Calculated properties

With HSE06, we obtain for the Mo_W-Va_Se complex in 2H-WSe2 (remark: shallow levels aren't counted) a maximum stable defect charge q of 0 e and a lowest stable net charge of -1 e.